First-principles data

| compound | space group | method | energy of Ni²⁺'s ³T2 band [eV] | energy of Ni²⁺'s ³T1(F) band [eV] | energy of Ni²⁺'s ³T1(P) band [eV] |
|---|---|---|---|---|---|
| Mg$_3$TeO$_6$ | R3, rhombohedral | NEVPT2 | 1.059 | 1.81 | 3.38 |